DFT results

## K3Y3ZrS8 in R-3m, rhombohedral
r²SCAN+rVV10 shifted to the HSE06 gap results
direct absorption onset at α = 1 μm⁻¹: 3.07 eV
computed absorption onset relative to the band gap: 0.27 eV
direct absorption onset at α = 10 μm⁻¹: 3.59 eV
absorption coefficient at 589 nm from direct transitions: 0.00 per μm
photovoltaic efficiency limit of a 0.5 μm film from direct optical transitions: 3.8 %

## Hf2GeN in P6_3/mmc, hexagonal
r²SCAN results
Hf 5d partial density of states at the Fermi level per eV per Hf atom: 0.46
Ge 4s partial density of states at the Fermi level per eV per Ge atom: 0.023
Ge 4p partial density of states at the Fermi level per eV per Ge atom: 0.27
N 2p partial density of states at the Fermi level per eV per N atom: 0.069

## cubic Cu3Au(110)/antiperovskite K3AuO(110)
r²SCAN+rVV10 results
remark: this method failed a lab check: work of separation
work of separation (WoS): 1.39 J m⁻²

## Gd2B in R-3m, rhombohedral
PBEsol results
remark: without LO-TO splitting
highest-frequency Γ mode without LO–TO splitting: 390 cm-1

## Ca3Ag2Ga in P4/mmm, tetragonal
PBEsol results
incompressibility: 42 GPa

## CdIn6As4Se4 in F-43m, temperature: 600, bands: hse06, carriers: holes, doping: 19
phonons at Γ and the response to a field (r²SCAN+rVV10) results
static dielectric constant ε_s (AMSET input): 13.5
polar phonon effective energy ħω_eff: 24 meV

## NiOsO4 in Cmmm
r²SCAN results
E_f: -1.17 eV per atom

## Sr2Mg3Cu2 in C2/m, (001) surface, ending in half a plane of Mg over Cu
r²SCAN results
direction-averaged surface stress (tensile positive): 0.7 N/m

## HoRhIn5 in P4/mmm, tetragonal
r²SCAN results
nearest-neighbour bond length d(Rh–In): 2.74 Å
smallest indium–indium separation d_min: 2.96 Å
nearest-neighbour bond length d(Ho–In): 3.21 Å

## BaSrIrSi in R3m, rhombohedral
r²SCAN+rVV10 results
L*: 74
CIELAB red-green coordinate a*: -4
b*: 5
metric chroma C*_ab: 6

## K2Pb2Ge2O7 in P-3, trigonal
r²SCAN results
incompressibility: 44 GPa

## RbLi2AcI6 in R-3
r²SCAN+rVV10 results
number of 4p electrons per rubidium atom in filled states: 6.0
DOS-weighted average of E − E_VBM over occupied Rb 4p states: -9.75 eV
number of 6d electrons per actinium atom in filled states: 1.8
number of 5f electrons per actinium atom in filled states: 0.5
DOS-weighted average of E − E_VBM over occupied Ac 5f states: -1.72 eV
number of 5p electrons per iodine atom in filled states: 5.5

## PdAg3N in Pm-3m, cubic
PBEsol results
density of electronic states g(E) within roughly 0.2 eV on either side of the Fermi level: 0.143 states/eV per atom
isotropic shear modulus μ (Hill approximation): 45.41 GPa
Young's modulus E in the Hill approximation: 122.7 GPa
elastic constant C11: 237.5 GPa
elastic constant C12: 87.28 GPa
elastic constant C44: 32.02 GPa

## KBCF6 in P2_1/c, monoclinic
r²SCAN results
elastic shear modulus: 8.2 GPa
modulus of elasticity: 21.3 GPa
ν: 0.31
crystal density: 2.45 g/cm³
bulk modulus: 18.3 GPa
universal elastic anisotropy (A_U): 1.6

## Sr2Rh5Si4 in Fmmm, orthorhombic
r²SCAN results
worst-axis ρ_0λ: 30.8 ×10⁻¹⁶ Ω m²

## C20H20Br4O8 in P-1, triclinic
r²SCAN+rVV10 results
m* of holes at 19° from the a-axis: 1.3 m_e
effective mass of holes at an angle of 13° to [110]: 8.7 m_e

## fcc Co(100) contact to orthorhombic LiB3O5(100)
r²SCAN+rVV10 with HSE06 band edges results
remark: this method failed a lab check: a barrier's change between two metals on one substrate
n-type SBH: 3.74 eV
p-type SBH: 4.67 eV

## Tl2ThPuSe4 in P2/m
r²SCAN+rVV10 results
net magnetization: 0.00 μB/atom

## M-YNbO4, titanium substitutional on niobium (Ti_Nb)
r²SCAN with HSE06 band edges results
remark: further charges may be stable
zero-phonon line (ZPL) for electron capture at q = 0: 4.14 eV
relaxation energy E_rel (electron capture, initial charge 0): 1.17 eV
mean phonon energy E_ph for capture of an electron by the 0 charge state: 53 meV
lower bound on the Huang–Rhys factor S for electron capture in charge state 0: 22.3
classical ΔE_b for nonradiative electron capture at charge 0: 1.88 eV
emission maximum assuming radiative electron capture by a center of charge 0: 2.97 eV

## Sr2VWO6 in Fm-3m, cubic
r²SCAN+U results
ΔE to next VB (same spin): 0.23 eV

## beta-RuP4
r²SCAN results
smallest phosphorus–phosphorus separation d_min: 2.16 Å
nearest-neighbour bond length d(Ru–P): 2.32 Å

## Th3Pt4Al4 in Immm
r²SCAN results
L*: 76
CIELAB red-green coordinate a*: 0.00
b*: 0.00
metric chroma C*_ab: 0.00

## Cu2Pt(NH3)2(CN)6 in P-3m1
r²SCAN+rVV10 results
hydrogen electric field gradient (V_zz): 3.65 ×10²¹ V/m²
H-site field-gradient asymmetry parameter: 0.10
H quadrupolar coupling constant C_Q (absolute value): 0.252 MHz
H NQR frequency ν_NQR (highest line): 0.196 MHz

## normal spinel Mg2TiO4 in Fd-3m, cubic, titanium antisite on the magnesium site (Ti_Mg)
r²SCAN with HSE06 band edges results
remark: further charges may be stable
transition level ε(2+/+) measured from the VBM: 3.58 eV
transition level ε(2+/+) measured down from the CBM: 2.72 eV
transition level ε(+/0) measured from the VBM: 4.87 eV
transition level ε(+/0) measured down from the CBM: 1.43 eV

## PuH2CP2O6 in C2/m, monoclinic
r²SCAN+U results
on-site magnetic moment m_Pu: 3.62 μB

## MoSi2-type TaNi2(110)/hexagonal Si3N4(0001)
r²SCAN+rVV10 results
d_min (film–substrate): 1.96 Å
interface dipole (ID): -0.287 eV

## MgMnRu2 in R-3m, rhombohedral
v2-sregTM results
density of electronic states g(E) within roughly 0.4 eV on either side of the Fermi level: 0.993 states/eV per atom
maximum site-projected spin moment: 2.414 μB

## ordered Ge0.5Si0.5O2 in Cmmm, orthorhombic, (110) slab
r²SCAN results
surface energy γ: 1.29 J m⁻²

## Ni8ZnP2 in P-1, triclinic
r²SCAN results
average atomic basin volume of nickel from Bader analysis: 10.6 Å^3
average atomic basin volume of zinc from Bader analysis: 11.2 Å^3
average atomic basin volume of phosphorus from Bader analysis: 12.2 Å^3

## NaTlInCl3 in P21/m
r²SCAN+rVV10 results
mean atomic volume: 27.2 Å³/atom

## cubic Zr3N4, temperature: 300, doping: 20
scattering in proportion to the density of states in r²SCAN with spin-orbit coupling results
thermoelectric power for 10²⁰ electrons/cm³ at 300 K assuming a relaxation time inversely proportional to the density of states: -56 μV K⁻¹
p-type Seebeck coefficient S (10²⁰ cm⁻³, 300 K, DOS-proportional scattering): 101 μV K⁻¹

## K3Pt2S4 in Cmcm, orthorhombic
r²SCAN+rVV10 results
magnetisation μ_0M: 0.049 T
spin polarization at E_F: -62 %